Simulation summary

Calculations on the 121Sb Mössbauer spectrum of La3CSb in Cmcm, No. 63 with r²SCAN+rVV10 yield a Sb IS vs. InSb of 1.32 mm/s, a nuclear quadrupole coupling constant of antimony of 2.58 mm/s, an electric field gradient V_zz at Sb of 5.89 ×10²¹ V/m² and an antimony electric field gradient (EFG) asymmetry parameter of 0.97. With DFT (r2SCAN), we obtain for the 121Sb Mössbauer spectrum of CePt5Sb in P-1 a Sb IS vs. InSb of 1.12 mm/s, a nuclear quadrupole coupling constant of antimony of 10.59 mm/s, an electric field gradient V_zz at Sb of -24.1 ×10²¹ V/m² and an antimony electric field gradient (EFG) asymmetry parameter of 0.04. Calculations on the 121Sb Mössbauer spectrum of C8H9F8N4NiSb in P4/nmm, No. 129 with r²SCAN+rVV10 yield a Sb IS vs. InSb of 9.86 mm/s, a nuclear quadrupole coupling constant of antimony of 1.82 mm/s, an electric field gradient V_zz at Sb of -4.15 ×10²¹ V/m² and an antimony electric field gradient (EFG) asymmetry parameter of 0.00. With DFT (r2SCAN), we obtain for the 121Sb Mössbauer spectrum of Ni3Sb4O6F6 in I-43m, No. 217 a Sb IS vs. InSb of -4.70 mm/s, a nuclear quadrupole coupling constant of antimony of 17.08 mm/s, an electric field gradient V_zz at Sb of -39.0 ×10²¹ V/m² and an antimony electric field gradient (EFG) asymmetry parameter of 0.00. Calculations on the 121Sb Mössbauer spectrum of RbPbSbBr6 in P312, No. 149 with r²SCAN+rVV10 yield a Sb IS vs. InSb of -9.89 mm/s, a nuclear quadrupole coupling constant of antimony of 0.03 mm/s, an electric field gradient V_zz at Sb of -0.069 ×10²¹ V/m² and an antimony electric field gradient (EFG) asymmetry parameter of 0.00. With r²SCAN+rVV10, we obtain for the 121Sb Mössbauer spectrum of TlMnSbCl6 in P312, No. 149 a Sb IS vs. InSb of -10.79 mm/s, a nuclear quadrupole coupling constant of antimony of -0.21 mm/s, an electric field gradient V_zz at Sb of 0.47 ×10²¹ V/m² and an antimony electric field gradient (EFG) asymmetry parameter of 0.03. Calculations on the 121Sb Mössbauer spectrum of CdTlSb in Pnma, No. 62 with r²SCAN+rVV10 yield a Sb IS vs. InSb of -0.34 mm/s and a nuclear quadrupole coupling constant of antimony of 0.91 mm/s. With DFT (r2SCAN), we obtain for the 121Sb Mössbauer spectrum of LaRu2SbN in Cmcm a Sb IS vs. InSb of 2.72 mm/s, a nuclear quadrupole coupling constant of antimony of -1.90 mm/s, an electric field gradient V_zz at Sb of 4.34 ×10²¹ V/m² and an antimony electric field gradient (EFG) asymmetry parameter of 0.39.